Computed values

Within LDA, Mg2Sn4Bi3As [Cm] (remark: doubtful: it includes the strain energy of another functional's geometry) is found to have a mixing enthalpy with respect to Cmc21 MgSn2As2 and Cmc21 MgSn2Bi2 of 30.64 meV/atom.